{"formula": "Au₃Y₃Sb₄", "sg": "I4̄3d, #220", "xc": "AMSET without the carriers' screening of phonons (r2SCAN's bands fitted to HSE06's, with spin-orbit coupling)", "n-type carrier mobility at 600 K computed with AMSET [cm2/V·s]": 151, "AMSET power factor at 600 K and optimal electron doping [μW/(cm K²)]": 65.2, "Seebeck coefficient calculated with AMSET at 600 K and an electron concentration of 10¹⁹ cm⁻³ [uV/K]": -337, "peak n-type ZT at 600 K with an assumed lattice thermal conductivity": 1.26, "electron mobility μe at 600 K along the second-highest-mobility axis (AMSET) [cm2/V·s]": 151, "polar optical phonon scattering rate of electrons in the pure crystal at 600 K [per ps]": 31.9}